Simulation summary

r2SCAN meta-GGA predicts that an a-SiO$_2$/largely crystalline HfO$_2$ stack with a dipole layer of 75% Sr/25% Al oxide (remark: a learned potential made the glass) has a V$_{th}$ shift of -0.864 V, an extra thickness of 2.360 Å and a formation energy per cation from the crystalline oxide of -0.850 eV.